First-principles data

[r2SCAN meta-GGA] MgPdPt2O6 (Cmmm, #65): one-dimensional r.m.s. amplitude of vibration of magnesium atoms at 298 K = 0.091 Å, one-dimensional r.m.s. amplitude of vibration of palladium atoms at 298 K = 0.055 Å, one-dimensional r.m.s. amplitude of vibration of platinum atoms at 298 K = 0.050 Å, one-dimensional r.m.s. amplitude of vibration of oxygen atoms at 298 K = 0.068 Å
[r2SCAN+rVV10 with HSE06 band edges] Au(100) on top of monoclinic Al2O3(100) (remark: this method failed a lab check: a barrier's change between two metals on one substrate): electron Schottky barrier = 2.87 eV, hole Schottky barrier = 3.77 eV; vs measured: Au on Al2O3 (amorphous): Schottky barrier for electrons 4.1 eV (ALD film on (100) Si, not crystallized, internal photoemission)
[r2SCAN meta-GGA] tetragonal MnCuAs (P4/nmm): computed band gap Eg = 0.0 eV
[r2SCAN meta-GGA] YMg4Pt2 (P42/mnm): interband imaginary permittivity ε″ at 3 eV = 7.2, interband imaginary permittivity ε″ at 5 eV = 5.0